DFT results

1. lithium oxide LiO (space group P4_2/mnm, #136): DFT-HSE06 unit-cell volume (8 atoms) 77.46 Å³
2. ZrTiI4 (space group Pmn21): r2SCAN+rVV10 volume of the conventional unit cell 378.1 Å³, number of formula units Z 2
3. La3Lu5Pd4 (space group Pm): DFT-r2SCAN volume of the unit cell 307.7 Å³, number of formula units Z 1
4. double perovskite Sr2DySbO6: DFT-r2SCAN unit cell volume 281.2 Å³, number of atoms in the cell 20, volume per atom 14.06 Å³